Task: estimate the r2SCAN+rVV10 result for KCaBeCl5 (C2/c).
Answer: ΔE<sub>f</sub> -2.26 eV per atom

Task: estimate the r2SCAN+U+rVV10 result for V<sub>4</sub>RbCl<sub>11</sub> (Pmma).
Answer: ΔE<sub>f</sub> -1.67 eV per atom

Q: What does DFT (r2SCAN) give for Zn<sub>8</sub>Cu<sub>3</sub>Ba<sub>3</sub> (Immm)?
A: The ΔE<sub>f</sub> is -0.13 eV per atom.

Q: What does r2SCAN+rVV10 give for Mo<sub>2</sub>TiC<sub>2</sub> (C2/c)?
A: The ΔE<sub>f</sub> is -0.42 eV per atom.

Task: estimate the r2SCAN+U result for CoCa<sub>2</sub>Te<sub>4</sub>O<sub>10</sub>Cl<sub>2</sub> (P-1).
Answer: ΔE<sub>f</sub> -1.76 eV per atom

Q: What does DFT (PBEsol) give for Hf<sub>2</sub>GeSiO<sub>8</sub> (Cmm2)?
A: The ΔE<sub>f</sub> is -2.86 eV per atom.

Q: What does DFT (r2SCAN) give for Nb<sub>5</sub>Te<sub>4</sub> (I4/m)?
A: The ΔE<sub>f</sub> is -0.44 eV per atom.

Q: What does hybrid DFT (HSE06) give for SnSc<sub>4</sub>C<sub>2</sub>Se (P-6m2) (remark: doubtful: it includes the strain energy of another functional's geometry)?
A: The ΔE<sub>f</sub> is -1.09 eV per atom.

Q: What does DFT (r2SCAN) give for AlCuGeS<sub>4</sub> (I-4)?
A: The ΔE<sub>f</sub> is -0.72 eV per atom.

Q: What does r2SCAN+rVV10 give for Sn<sub>2</sub>Ga<sub>2</sub>O<sub>3</sub> (P6<sub>3</sub>/mmc)?
A: The ΔE<sub>f</sub> is -1.25 eV per atom.

Q: What does r2SCAN+rVV10 give for C4H12CuN10O8 (P21/c)?
A: The ΔE<sub>f</sub> is -0.26 eV per atom.

Task: estimate the DFT (PBEsol) result for HfRuIrAl (F-43m).
Answer: ΔE<sub>f</sub> -0.95 eV per atom

Task: estimate the r2SCAN+rVV10 result for GaK<sub>3</sub>Te<sub>3</sub> (P2<sub>1</sub>/c).
Answer: ΔE<sub>f</sub> -1.04 eV per atom

Q: What does MS1 give for ordered HfSe0.5S0.5Te (C2/m) (remark: doubtful: it includes the strain energy of another functional's geometry)?
A: The ΔE<sub>f</sub> is -1.14 eV per atom.

Task: estimate the DFT (r2SCAN) result for In<sub>5</sub>Ag<sub>2</sub>Sc<sub>4</sub> (P2/m).
Answer: ΔE<sub>f</sub> -0.41 eV per atom

Task: estimate the DFT (r2SCAN) result for Mo<sub>5</sub>Zr (C2/m).
Answer: ΔE<sub>f</sub> -0.01 eV per atom